Calculated properties

At the r²SCAN+U level, cerium cobalt fluoride (CeCoF6) in R-3m, No. 166 shows a nearest neighbours (Co–F) of 2.02 Å and a nearest neighbours (Ce–F) of 2.17 Å.